DFT results

Task: estimate the r2SCAN meta-GGA result for orthorhombic La<sub>2</sub>Zn (#63).
Answer: electric field gradient V<sub>zz</sub> at Zn 0.64 ×10²¹ V/m², EFG asymmetry (Zn) 0.72, modulus of the zinc nuclear quadrupole coupling e²Qq/h 1.87 MHz and highest ν<sub>NQR</sub>(Zn) 0.519 MHz

Q: What does r2SCAN meta-GGA give for hexagonal SrCo<sub>6</sub>As<sub>4</sub> (#187)?
A: The electric field gradient V<sub>zz</sub> at Sr is -3.25 ×10²¹ V/m², the EFG asymmetry (Sr) is 0.06, the modulus of the strontium nuclear quadrupole coupling e²Qq/h is 23.9 MHz and the highest ν<sub>NQR</sub>(Sr) is 3.99 MHz.